First-principles data

Task: estimate the DFT-PBE result for KLu2F7 (space group No. 65).
Answer: magnetic moment 0.00 μB/formula unit

Q: What does r²SCAN+rVV10 give for CsLa3Al2Si2Te2 (space group No. 166)?
A: The total magnetic moment per formula unit is 0.00 μB.

Task: estimate the DFT-r2SCAN result for NbO2 (space group Pna21).
Answer: magnetic moment 0.00 μB/formula unit

Q: What does DFT-r2SCAN give for K2PdClF3 (space group No. 1)?
A: The net moment per formula unit is 0.00 μB.

Q: What does DFT-r2SCAN give for LaOs4B4 (space group P42/n)?
A: The net moment is 0.00 μB/formula unit.

Task: estimate the SCAN+rVV10 result for UNi2Ge2 (space group I4/mmm).
Answer: total spin moment 0.01 μB/formula unit

Task: estimate the DFT-r2SCAN result for CoPtCu5 (space group No. 8) (remark: another spin order may be lower).
Answer: magnetic moment 1.84 μB/formula unit

Q: What does DFT-r2SCAN give for TiMnB4 (space group Pbam) (remark: the magnetic order is undecided)?
A: The magnetic moment is 0.00 μB per formula unit.

Q: What does r²SCAN+rVV10 give for LiUTe2 (space group No. 164) (remark: the magnetic order is undecided)?
A: The net magnetic moment is 3.0 μB per formula unit.

Q: What does DFT-r2SCAN give for Sr2In (space group Pnma)?
A: The net magnetic moment per formula unit is 0.00 μB.

Task: estimate the DFT-r2SCAN result for Ba4Hf3TiO12 (space group No. 229).
Answer: total magnetic moment 0.00 μB/formula unit

Task: estimate the DFT-r2SCAN result for Li8CaCd4 (space group No. 139).
Answer: net moment 0.00 μB/formula unit

Task: estimate the DFT-r2SCAN result for Ti2GaAl4Ge (space group C2/m).
Answer: total magnetic moment 0.00 μB per formula unit

Q: What does DFT-PBE give for SmCoO3 (space group No. 62) (remark: 4f moments left out)?
A: The net moment is 0.00 μB/formula unit.

Task: estimate the DFT-r2SCAN result for Nb2CoC2 (space group No. 139) (remark: the magnetic order is undecided).
Answer: net moment 0.00 μB per formula unit

Task: estimate the r²SCAN+D3(BJ)-ATM result for Cs2RhF4Cl2 (space group I4/mmm).
Answer: magnetic moment per formula unit 1.00 μB

Q: What does DFT-r2SCAN give for SrLuReH6 (space group F-43m)?
A: The total magnetic moment is 0.00 μB/formula unit.

Task: estimate the r²SCAN+rVV10 result for KGaSiTe4 (space group No. 125).
Answer: total spin moment 0.00 μB per formula unit

Task: estimate the DFT-r2SCAN result for KGd(CO3)2 (space group No. 15) (remark: the magnetic order is undecided).
Answer: total magnetic moment per formula unit 0.00 μB

Q: What does DFT-HSE06 give for PtNi3 (space group No. 166)?
A: The total spin moment is 3.87 μB per formula unit.

Q: What does DFT (LDA) give for RhCoZnSn (space group No. 216)?
A: The magnetic moment is 0.00 μB/formula unit.

Task: estimate the DFT-r2SCAN result for Ag2CdSiS4 (space group No. 82).
Answer: net magnetic moment 0.00 μB per formula unit

Q: What does DFT-r2SCAN give for Ba4Fe3S6F4 (space group Pnma)?
A: The net magnetic moment is 0.00 μB per formula unit.

Task: estimate the DFT-r2SCAN result for Cu2CdTiO4 (space group No. 121).
Answer: net moment 0.00 μB per formula unit